According to DFT (r2SCAN), the barium scandium selenide BaSc2Se4 (Pnma) has a volume of the conventional unit cell (28 atoms) of 727.7 Å³.

According to r²SCAN+rVV10, C8H5F3OS (P2_1/c) has a unit cell volume (Z = 4) of 805.0 Å³ and a volume per atom of 11.18 Å³.

According to DFT (r2SCAN), cubic BaSnO3 (Pm-3m) has a unit cell volume (5 atoms) of 70.60 Å³ and a volume per atom of 14.12 Å³.

At the DFT (r2SCAN) level, the scandium telluride Sc4Te5 (I4/m) shows a unit cell volume (18 atoms) of 499.5 Å³ and a volume per atom of 27.75 Å³.

At the DFT-PBEsol level, intermetallic Pd9In2Sn (P-3m1) shows a conventional cell volume of 188.0 Å³, a number of formula units Z of 1 and a volume per atom of 15.67 Å³.

According to revPBE+D3, intermetallic TiCoSn (F-43m) has a cell volume V (Z = 4) of 201.1 Å³ and a volume per atom of 16.76 Å³.

According to r²SCAN+rVV10, the strontium tin selenide SrSn5Se6 (C2/m) has a unit cell volume of 663.4 Å³, a number of formula units Z of 2 and a volume per atom of 27.64 Å³.

According to DFT (r2SCAN), the calcium palladium sulfide Ca15PdS16 (Im-3m) has a cell volume V of 1452 Å³ and a number of atoms in the cell of 64.

At the r²SCAN+rVV10 level, the rubidium manganese fluoride Rb2MnF5 (P4/mmm) shows a cell volume of 145.9 Å³ and a number of atoms in the cell of 8.

At the HSE12 level, Ge2C3 (C2/m) shows a cell volume V of 213.1 Å³ and a number of formula units Z of 4.

According to DFT (r2SCAN), intermetallic GdAuAl (P-62m) has a volume of the conventional unit cell (9 atoms) of 190.5 Å³ and a volume per atom of 21.17 Å³.

At the DFT (LDA) level, Cd3HgSe4 (Pm-3m) shows a unit cell volume of 176.1 Å³ and a number of atoms in the cell of 8.